First-principles data

We ran r2SCAN + spin-orbit coupling on KHCl₂ in #140 and found that its valence-band spin splitting Δv is 0.00 meV, its valence-band spin-splitting coefficient α is 0.00 eV Å, its conduction-band spin splitting is 0.00 meV and its spin-splitting parameter α of the conduction band is 0.00 eV Å.
When C₅H₅Br₂N in #29 is calculated with r2SCAN + spin-orbit coupling, the valence-band spin splitting Δv is 6 meV and the conduction-band spin splitting is 0.00 meV.
We ran r2SCAN + spin-orbit coupling on RbNaTeCl₆ in #149 and found that its valence-band spin splitting Δv is 0.00 meV and its conduction-band spin splitting is 190 meV.
When Sb₂OS₂ in #129 is calculated with r2SCAN + spin-orbit coupling, the valence-band spin splitting Δv is 0.00 meV, the valence-band spin-splitting coefficient α is 0.00 eV Å, the conduction-band spin splitting is 0.00 meV and the spin-splitting parameter α of the conduction band is 0.00 eV Å.
We ran r2SCAN + spin-orbit coupling on Ra₃MgTa₂O₉ in #164 and found that its valence-band spin splitting Δv is 0.00 meV, its valence-band spin-splitting coefficient α is 0.00 eV Å, its conduction-band split-off energy is 0.30 eV, its conduction-band spin splitting is 0.00 meV and its spin-splitting parameter α of the conduction band is 0.00 eV Å.
When TlGa₃I₄ in #65 is calculated with r2SCAN + spin-orbit coupling, the valence-band spin splitting Δv is 0.00 meV, the valence-band spin-splitting coefficient α is 0.00 eV Å, the conduction-band spin splitting is 0.00 meV and the spin-splitting parameter α of the conduction band is 0.00 eV Å.
When Y₃AgO₆ in #2 is calculated with r2SCAN + spin-orbit coupling, the valence-band spin splitting Δv is 0.00 meV, the valence-band spin-splitting coefficient α is 0.00 eV Å, the conduction-band spin splitting is 0.00 meV and the spin-splitting parameter α of the conduction band is 0.00 eV Å.
When Sr₅Si₂P₆ in #55 is calculated with r2SCAN + spin-orbit coupling, the valence-band spin splitting Δv is 0.00 meV, the valence-band spin-splitting coefficient α is 0.00 eV Å, the conduction-band spin splitting is 0.00 meV and the spin-splitting parameter α of the conduction band is 0.00 eV Å.
When K₂HfH₆ in #189 is calculated with r2SCAN + spin-orbit coupling, the valence-band spin splitting Δv is 0.00 meV, the valence-band spin-splitting coefficient α is 0.06 eV Å and the conduction-band spin splitting is 95 meV.
We ran r2SCAN + spin-orbit coupling on CaTe in #194 and found that its valence-band spin splitting Δv is 0.00 meV, its valence-band spin-splitting coefficient α is 0.00 eV Å, its conduction-band spin splitting is 0.00 meV and its spin-splitting parameter α of the conduction band is 0.00 eV Å.
We ran r2SCAN + spin-orbit coupling on Cs₃Ag₂I₂Br₃ in #139 and found that its valence-band spin splitting Δv is 0.00 meV, its valence-band spin-splitting coefficient α is 0.00 eV Å, its conduction-band spin splitting is 0.00 meV and its spin-splitting parameter α of the conduction band is 0.00 eV Å.
When C4H21NO6 in P21/m is calculated with r2SCAN + spin-orbit coupling, the valence-band spin splitting Δv is 0.00 meV, the valence-band spin-splitting coefficient α is 0.00 eV Å, the conduction-band spin splitting is 0.00 meV and the spin-splitting parameter α of the conduction band is 0.00 eV Å.
We ran r2SCAN + spin-orbit coupling on RbSr₂AtO₆ in #148 and found that its valence-band spin splitting Δv is 0.00 meV, its valence-band spin-splitting coefficient α is 0.00 eV Å, its conduction-band spin splitting is 0.00 meV and its spin-splitting parameter α of the conduction band is 0.00 eV Å.
When LaAuSnTe₃ in #11 is calculated with r2SCAN + spin-orbit coupling, the valence-band spin splitting Δv is 0.00 meV, the valence-band spin-splitting coefficient α is 0.00 eV Å, the conduction-band spin splitting is 0.00 meV and the spin-splitting parameter α of the conduction band is 0.00 eV Å.
When Rb₃HSe₂O₈ in #12 is calculated with r2SCAN + spin-orbit coupling, the valence-band spin splitting Δv is 0.00 meV, the valence-band spin-splitting coefficient α is 0.00 eV Å, the conduction-band spin splitting is 0.00 meV and the spin-splitting parameter α of the conduction band is 0.00 eV Å.
When Y₅O₄(SeO₃)₂Cl₃ in #12 is calculated with r2SCAN + spin-orbit coupling, the valence-band spin splitting Δv is 0.00 meV, the valence-band spin-splitting coefficient α is 0.00 eV Å, the conduction-band spin splitting is 0.00 meV and the spin-splitting parameter α of the conduction band is 0.00 eV Å.
When Sr8AgBi5 in I-4 is calculated with r2SCAN + spin-orbit coupling, the valence-band spin splitting Δv is 18 meV, the valence-band spin-splitting coefficient α is 0.26 eV Å and the conduction-band spin splitting is 38 meV.
We ran r2SCAN + spin-orbit coupling on CsNa3PbO4 in P-1 and found that its valence-band spin splitting Δv is 0.00 meV, its valence-band spin-splitting coefficient α is 0.00 eV Å, its conduction-band spin splitting is 0.00 meV and its spin-splitting parameter α of the conduction band is 0.00 eV Å.
We ran r2SCAN + spin-orbit coupling on MgAl₂GeN₄ in #121 and found that its valence-band spin splitting Δv is 0.00 meV and its conduction-band spin splitting is 0.00 meV.
When C₁₀H₁₂Br₄N₂Pb in #12 is calculated with r2SCAN + spin-orbit coupling, the valence-band spin splitting Δv is 0.00 meV, the valence-band spin-splitting coefficient α is 0.00 eV Å, the conduction-band spin splitting is 0.00 meV and the spin-splitting parameter α of the conduction band is 0.00 eV Å.
When K₃LiMo₂O₈ in #164 is calculated with r2SCAN + spin-orbit coupling, the valence-band spin splitting Δv is 0.00 meV, the valence-band spin-splitting coefficient α is 0.00 eV Å, the conduction-band spin splitting is 0.00 meV and the spin-splitting parameter α of the conduction band is 0.00 eV Å.
When CaYCuTe₃ in #63 is calculated with r2SCAN + spin-orbit coupling, the valence-band spin splitting Δv is 0.00 meV, the valence-band spin-splitting coefficient α is 0.00 eV Å, the conduction-band spin splitting is 0.00 meV and the spin-splitting parameter α of the conduction band is 0.00 eV Å.
We ran r2SCAN + spin-orbit coupling on Ac₂PH₂I in #164 and found that its valence-band spin splitting Δv is 0.00 meV, its valence-band spin-splitting coefficient α is 0.00 eV Å, its conduction-band spin splitting is 0.00 meV and its spin-splitting parameter α of the conduction band is 0.00 eV Å.
When CsC₁₀ in #204 is calculated with r2SCAN + spin-orbit coupling, the valence-band spin splitting Δv is 0.00 meV, the valence-band spin-splitting coefficient α is 0.00 eV Å, the conduction-band split-off energy is 0.008 eV, the conduction-band spin splitting is 0.00 meV and the spin-splitting parameter α of the conduction band is 0.00 eV Å.
We ran r2SCAN + spin-orbit coupling on K3NaP2O6F2 in P-3m1 and found that its valence-band spin splitting Δv is 0.00 meV, its valence-band spin-splitting coefficient α is 0.00 eV Å, its conduction-band spin splitting is 0.00 meV and its spin-splitting parameter α of the conduction band is 0.00 eV Å.
We ran r2SCAN + spin-orbit coupling on YBiO₂S in #156 and found that its valence-band spin splitting Δv is 0.00 meV, its valence-band spin-splitting coefficient α is 0.08 eV Å and its conduction-band spin splitting is 950 meV.
We ran r2SCAN + spin-orbit coupling on C₂₀H₁₁Br₂NO₂ in #2 and found that its valence-band spin splitting Δv is 0.00 meV, its valence-band spin-splitting coefficient α is 0.00 eV Å, its conduction-band spin splitting is 0.00 meV and its spin-splitting parameter α of the conduction band is 0.00 eV Å.
We ran r2SCAN + spin-orbit coupling on MgTeF₆ in #148 and found that its valence-band spin splitting Δv is 0.00 meV, its valence-band spin-splitting coefficient α is 0.00 eV Å, its conduction-band spin splitting is 0.00 meV and its spin-splitting parameter α of the conduction band is 0.00 eV Å.
When Hf₂ON₂ in #14 is calculated with r2SCAN + spin-orbit coupling, the valence-band spin splitting Δv is 0.00 meV, the valence-band spin-splitting coefficient α is 0.00 eV Å, the conduction-band spin splitting is 0.00 meV and the spin-splitting parameter α of the conduction band is 0.00 eV Å.
We ran r2SCAN + spin-orbit coupling on Tl₂Pb₂O₃ in #15 and found that its valence-band spin splitting Δv is 0.00 meV, its valence-band spin-splitting coefficient α is 0.00 eV Å, its conduction-band spin splitting is 0.00 meV and its spin-splitting parameter α of the conduction band is 0.00 eV Å.
We ran r2SCAN + spin-orbit coupling on Rb₂LiRhCl₆ in #164 and found that its valence-band spin splitting Δv is 0.00 meV, its valence-band spin-splitting coefficient α is 0.00 eV Å, its conduction-band spin splitting is 0.00 meV and its spin-splitting parameter α of the conduction band is 0.00 eV Å.
When RbLu(SeO₄)₂ in #12 is calculated with r2SCAN + spin-orbit coupling, the valence-band spin splitting Δv is 0.00 meV, the valence-band spin-splitting coefficient α is 0.00 eV Å, the conduction-band spin splitting is 0.00 meV and the spin-splitting parameter α of the conduction band is 0.00 eV Å.